r²SCAN run on γ′-Fe₃PdN finished: density = 8.41 g/cm³, energy above competing phases = -34 meV/atom, cohesive energy = 4.73 eV/atom, states at Fermi level = 0.66 per eV per atom
r²SCAN run on CrSbS3 [Pnma] finished: density = 4.29 g/cm³, energy above competing phases = -19 meV/atom, cohesive energy = 3.67 eV/atom
r²SCAN run on CoBeP [Pnma, orthorhombic] finished: density = 5.11 g/cm³, cohesive energy = 4.07 eV/atom, states at Fermi level = 0.37 per eV per atom
r²SCAN run on Hf₂FeCo₂Si [Cmcm, orthorhombic] finished: density = 11.25 g/cm³, cohesive energy = 5.75 eV/atom, states at Fermi level = 0.489 per eV per atom
r²SCAN run on CsRb₂YF₆ [R3, rhombohedral] finished: density = 3.86 g/cm³, energy above competing phases = 11 meV/atom, cohesive energy = 4.71 eV/atom
r2SCAN+U+rVV10 run on Fe(OH)3·H2O [Pc] finished: density = 2.89 g/cm³
r²SCAN run on KNbO3 [Amm2] finished: density = 4.59 g/cm³, cohesive energy = 5.94 eV/atom [experiment: density = 4.617 g/cm³ (orthorhombic)]
r²SCAN run on LiMn₂Sb₂ [P-4m2, tetragonal] finished: density = 4.65 g/cm³, cohesive energy = 2.85 eV/atom, states at Fermi level = 0.25 per eV per atom
r²SCAN run on Nb₃Os₂CuSn₃ [P-62m, hexagonal] finished: density = 11.53 g/cm³, energy above competing phases = 161 meV/atom, cohesive energy = 5.48 eV/atom, states at Fermi level = 0.93 per eV per atom
r2SCAN+rVV10 run on CsGaSe₂-mC16 finished: density = 4.50 g/cm³, cohesive energy = 3.46 eV/atom
r2SCAN+U run on CoF₂ [I-42d, tetragonal] finished: density = 2.14 g/cm³, energy above competing phases = 249 meV/atom [experiment: CoF2 (tetragonal, P42/mnm): density = 4.46 g/cm³]
GGA-PBE run on LuY₂O₄Cl [P4/mmm, tetragonal] finished: density = 5.621 g/cm³, mean distance to the nearest neighbour = 2.344 Å, lattice constant a = 3.870 Å, lattice constant c = 8.920 Å, mean distance from the Lu site to its 8 nearest neighbours = 2.354 Å
GGA-PBEsol run on ordered Zr₀.₂₅Ti₀.₇₅H [Cmmm, orthorhombic] finished: density = 4.75 g/cm³, states at Fermi level = 0.57 per eV per atom
r2SCAN+rVV10 run on PtInSn [F-43m, cubic] finished: density = 10.86 g/cm³, cohesive energy = 4.64 eV/atom, states at Fermi level = 0.30 per eV per atom
r2SCAN+U run on FeMoF₆ [P4/m, tetragonal] finished: density = 3.66 g/cm³, energy above competing phases = 28 meV/atom
r2SCAN+D4 run on YBr₃ [C2/m, monoclinic] finished: density = 3.84 g/cm³ [experiment: YBr3 (FeCl3 type, R-3): density = 3.95 g/cm³]
GGA-PBE run on Na₂WO₄ [Fddd, orthorhombic] finished: density = 4.35 g/cm³, energy above competing phases = 23 meV/atom, cohesive energy = 5.44 eV/atom
r²SCAN run on ε-TaN [P-62m, hexagonal] finished: density = 14.25 g/cm³, energy above competing phases = -108 meV/atom, cohesive energy = 7.73 eV/atom, states at Fermi level = 0.082 per eV per atom [experiment: density = 14.1 g/cm³ (hexagonal, directly measured, not X-ray density), cohesive energy = 7.8 eV per atom (hexagonal, atomization enthalpy at 298 K, thermochemical cycle)]
r²SCAN run on Ba2ThMn2As4 [C2/m] finished: density = 6.15 g/cm³, energy above competing phases = 38 meV/atom, cohesive energy = 4.33 eV/atom
r²SCAN run on C3H7O3Br [P1] finished: density = 1.71 g/cm³, energy above competing phases = 358 meV/atom, cohesive energy = 3.89 eV/atom
r²SCAN run on VCrPtGa [F-43m, cubic] finished: density = 10.87 g/cm³, cohesive energy = 4.49 eV/atom, states at Fermi level = 0.47 per eV per atom
GGA-PBE run on DyPtIn [P-62m, hexagonal] finished: density = 11.90 g/cm³, energy above competing phases = -65 meV/atom, states at Fermi level = 0.84 per eV per atom
r2SCAN+rVV10 run on KNiF₄ [P2₁/c, monoclinic] finished: density = 3.72 g/cm³, energy above competing phases = 33 meV/atom, cohesive energy = 4.00 eV/atom
GGA-PBE run on EuIn₂ [P6₃/mmc, hexagonal] finished: density = 7.38 g/cm³, cohesive energy = 2.69 eV/atom, states at Fermi level = 0.31 per eV per atom
r2SCAN+D4 run on H₂S₃Cl₃F₃ [P1, triclinic], NSP calculation finished: density = 2.11 g/cm³
r²SCAN run on SnF₂ [Fm-3m, cubic] finished: density = 5.27 g/cm³, energy above competing phases = 143 meV/atom, cohesive energy = 3.93 eV/atom [experiment: SnF2 (C2/c): cohesive energy = 3.81 eV per atom (heats of formation); SnF2 (monoclinic, C2/c): density = 4.78 g/cm³ (292 K)]
GGA-PBE run on LiRuIn₂ [Fm-3m, cubic] finished: density = 8.08 g/cm³, energy above competing phases = 55 meV/atom, cohesive energy = 3.39 eV/atom, states at Fermi level = 0.52 per eV per atom
r²SCAN run on Mg₂MnH₇ [P4₂nm, tetragonal], NSP calculation finished: density = 2.52 g/cm³, cohesive energy = 2.52 eV/atom
r²SCAN run on CsPdAgAs2 [P21/m] finished: density = 5.28 g/cm³, cohesive energy = 2.94 eV/atom, states at Fermi level = 0.08 per eV per atom
r²SCAN run on CaLu₃Au₄ [Im-3m, cubic] finished: density = 12.88 g/cm³, energy above competing phases = 26 meV/atom, cohesive energy = 4.48 eV/atom, states at Fermi level = 0.52 per eV per atom
GGA-PBE run on Pb3IF5 [P21/m] finished: density = 7.22 g/cm³, energy above competing phases = 27 meV/atom, cohesive energy = 3.83 eV/atom
r2SCAN+D3 run on CsSbAsF₇ [P2₁, monoclinic] finished: density = 4.06 g/cm³, energy above competing phases = 28 meV/atom